DFT results

HgBeS2 (Cm) by r²SCAN → enthalpy of formation -0.65 eV atom⁻¹